Calculated properties

trigonal AlSi6C7H [P-3m1] by r²SCAN+rVV10 -> conventional cell volume 308.7 Å³, number of formula units Z 2
monoclinic Sn2SiSe4 [P21/m] by r²SCAN+rVV10 -> conventional cell volume (14 atoms) 379.3 Å³
SrCaIrPtSn4 [Amm2] by PET-OMat-S (machine-learned potential) -> conventional cell volume 389.0 Å³, number of atoms in the cell 16
trigonal SrTa2O6 [P-31m] by MACE-MPA-0+D3(BJ) (machine-learned potential) -> conventional cell volume (9 atoms) 130.9 Å³, volume per atom 14.54 Å³